compound  symmetry  functional  remark  result
Cs3CoF6  Fm-3m, #225  DFT (PBEsol)  not the ground state  total spin moment 4.0 μB per formula unit
Fe2H2Br7  P1, #1  r2SCAN+U+rVV10  -  total spin moment 0.00 μB/formula unit
BaAc5Te8  I-4  r2SCAN+rVV10  -  net moment per formula unit 0.00 μB
Ca6AuN3Br2  P-3m1  DFT (r2SCAN)  -  total spin moment 0.00 μB per formula unit
Cs4Br2ClF  I4/mmm, #139  r2SCAN+rVV10  -  total spin moment per formula unit 0.00 μB
stranskiite (CuZn2As2O8)  -  DFT (PBEsol)  other calculations of this phase find no net moment  magnetic moment 1.00 μB/formula unit
NaFeO2  P41212, #92  HSEsol  -  total spin moment 0.00 μB per formula unit
IrZn  P-6m2, #187  DFT (r2SCAN)  -  total magnetic moment 0.00 μB per formula unit
HfTi3W2Al2  Pn-3m  DFT (PBEsol)  -  total magnetic moment per formula unit 0.00 μB
Li2CuGe  F-43m  DFT (PBE)  -  net moment 0.00 μB/formula unit
TiP  I41md, #109  revTPSS  -  net magnetic moment 0.42 μB per formula unit
Zr2NiSi4SbTe  Cmmm, #65  DFT (r2SCAN)  -  magnetic moment 0.00 μB per formula unit
L12 PtNi3  Pm-3m, #221  DFT (r2SCAN)  -  total magnetic moment 2.86 μB per formula unit
K3FeO3  C2/m, #12  r2SCANh  -  net moment 0.00 μB/formula unit
Ti5Re4  P-3m1  DFT (r2SCAN)  -  total spin moment 0.00 μB per formula unit
ScMgTiB6  P6mm, #183  DFT (r2SCAN)  -  total magnetic moment 0.00 μB/formula unit
Sr2Co2O5  Cmcm, #63  r2SCAN+U  -  total magnetic moment per formula unit 0.00 μB
Cs2SnSe3  C2/m  DFT (r2SCAN)  -  M_tot per f.u. 0.00 μB
stannite-type CuZn2GaSe4  -  r2SCAN+rVV10  -  magnetic moment 0.00 μB per formula unit
Lu2O2(O2)  C2/m, #12  hybrid DFT (HSE06)  -  magnetic moment 0.00 μB/formula unit
BaRh5P3  Cmcm  DFT (r2SCAN)  -  net moment 0.00 μB/formula unit
NiAu  R-3m, #166  AM05  -  total spin moment 0.41 μB per formula unit
MoCo  R-3m  r2SCAN+SOC  not the ground state  total magnetic moment 1.60 μB per formula unit
Tm3ScS6  F222, #22  DFT (r2SCAN)  4f moments left out  magnetic moment 0.00 μB/formula unit